Calculated properties

When ScY7O12 in C2/c is calculated with r²SCAN, harmonic, the top of the phonon spectrum by r2SCAN is 630 cm⁻¹, the lowest phonon among the waves that double the cell (negative if imaginary) by r2SCAN is 71 cm⁻¹, the ratio of the lowest phonon gap's upper edge to its lower (1 if there is no gap) by r2SCAN is 1.05 and the harmonic heat capacity per volume at 298 K by r2SCAN is 2.284 MJ/(m³·K).
When Ti5CN4 in R-3m is calculated with r²SCAN, harmonic, the top of the phonon spectrum by r2SCAN is 702 cm⁻¹, the lowest phonon among the waves that double the cell (negative if imaginary) by r2SCAN is 83 cm⁻¹, the ratio of the lowest phonon gap's upper edge to its lower (1 if there is no gap) by r2SCAN is 1.28 and the harmonic heat capacity per volume at 298 K by r2SCAN is 3.121 MJ/(m³·K).